Calculated properties

r²SCAN+SOC predicts that holes in C6H4N10S2Zn in C2/c (remark: The undoped crystal's own electrons and holes change the coefficient by 10 μV/K or more up to 10¹⁸ per cm³ at 900 K, and the second set's often at heavier doping and lower temperature too. Those values hang on the gap, and on giving electrons and holes the same relaxation time. r2SCAN usually makes a gap too narrow. HSE06 gives these bands a gap of 2.39 eV; The holes are so heavy that they may hop rather than move in bands, which the calculation assumes) has a highest power factor over relaxation time (300 K) of 6.2 ×10¹⁰ W/(m K² s), a highest power factor over relaxation time (600 K) of 7.6 ×10¹⁰ W/(m K² s) and a highest power factor over relaxation time (900 K) of 7.0 ×10¹⁰ W/(m K² s).
r²SCAN+rVV10 gives a sheet of TiCo2Se3 in P21/m (1 layer) a cleavage energy of 0.3 J/m2.